Task: estimate the optB88-vdW result for MgCu2-type Ni₂Sc.
Answer: unit cell volume (24 atoms) 326.4 Å³

Q: What does AM05 give for TiPd3Si8 [Pm-3m]?
A: The volume of the unit cell is 193.7 Å³ and the number of atoms in the cell is 12.

Q: What does r²SCAN give for CoNi3Cu2 [P3m1]?
A: The volume of the unit cell is 64.89 Å³ and the number of atoms in the cell is 6.

Task: estimate the MACE-MPA-0 (machine-learned potential) result for tetragonal thallous tungstate [I-42m].
Answer: unit cell volume (Z = 2) 399.0 Å³ and volume per atom 28.50 Å³

Task: estimate the r²SCAN result for rhombohedral Hf₂YCaN₄ [R-3m].
Answer: conventional cell volume (hexagonal axes, Z = 3) 310.3 Å³ and volume per atom 12.93 Å³

Q: What does r²SCAN give for Ni6IrCu [P4/nmm]?
A: The cell volume V (Z = 2) is 178.9 Å³ and the volume per atom is 11.18 Å³.

Task: estimate the PBEsol result for LuNbO4 [C2/m].
Answer: conventional cell volume 351.5 Å³ and number of formula units Z 4

Q: What does r²SCAN+rVV10 give for Ba3ZnGe2 [P21/c]?
A: The volume of the conventional unit cell is 896.2 Å³ and the number of formula units Z is 4.

Task: estimate the rVV10 result for triclinic In₃TlH₄O₄ [P1].
Answer: unit cell volume 191.8 Å³ and number of formula units Z 1

Q: What does PET-OMat-S (machine-learned potential) give for monoclinic NiCo₂FeB₂ [Cm]?
A: The cell volume is 105.2 Å³ and the number of formula units Z is 2.

Task: estimate the r²SCAN result for rhombohedral Zn₂Cd₂Be₃S₇ [R3m].
Answer: volume of the unit cell (hexagonal axes, 42 atoms) 789.7 Å³

Q: What does PET-OMAD-S (machine-learned potential) give for orthorhombic VTiGe₄ [F222]?
A: The unit cell volume (24 atoms) is 356.7 Å³.

Q: What does SevenNet-0 (machine-learned potential) give for tetragonal zinc diarsenide [I4₁22]?
A: The unit cell volume is 266.3 Å³ and the number of formula units Z is 4.

Q: What does PET-OMat-S (machine-learned potential) give for MnGa [Pm-3m]?
A: The volume of the unit cell (2 atoms) is 26.88 Å³.

Task: estimate the r²SCAN+rVV10 result for orthorhombic RuCa₂O₃Br [Cmcm].
Answer: unit cell volume (Z = 4) 426.2 Å³ and volume per atom 15.22 Å³

Task: estimate the PBEsol result for RbKCaH4 [I4mm].
Answer: unit cell volume (Z = 2) 277.2 Å³ and volume per atom 19.80 Å³

Q: What does r²SCAN give for orthorhombic CoFeGe₄ [Cmmm]?
A: The cell volume V is 199.1 Å³ and the number of atoms in the cell is 12.

Task: estimate the PBEsol result for InAlSbAs [Pmm2].
Answer: volume of the unit cell (4 atoms) 114.0 Å³

Task: estimate the PBEsol result for tetragonal Cd₂Mg₃O₅ [I4/mmm].
Answer: volume of the unit cell (20 atoms) 223.4 Å³

Q: What does r²SCAN give for hexagonal YbLiAs [P6₃/mmc]?
A: The unit-cell volume (Z = 2) is 118.3 Å³.

Task: estimate the r²SCAN result for hexagonal RhZr₃₆Ge₁₇N₁₈ [P-6m2].
Answer: volume of the unit cell (Z = 1) 1142 Å³

Task: estimate the AM05 result for cubic SnAuCd [F-43m].
Answer: volume of the conventional unit cell 274.6 Å³ and number of formula units Z 4

Q: What does WC give for LaAu2Pb2 [I4/mmm]?
A: The volume of the unit cell is 262.2 Å³ and the number of formula units Z is 2.

Task: estimate the r²SCAN result for orthorhombic AlIn₃Sr₄ [Pmm2].
Answer: volume of the unit cell 278.7 Å³ and number of atoms in the cell 8